Computed values

tetragonal CuK4RbO2S [P4/mmm] was studied in r2SCAN, where its total (electronic + ionic) dielectric constant equals 8.

Within r2SCAN, α-aluminum trihydride is found to have a total (electronic + ionic) dielectric constant of 10.

Within r2SCAN, tetragonal ZnCdO2 [P-4m2] is found to have a total (electronic + ionic) dielectric constant of 12.

monoclinic FeSbSe [P21/c] was studied in r2SCAN, where its total (electronic + ionic) dielectric constant equals 35.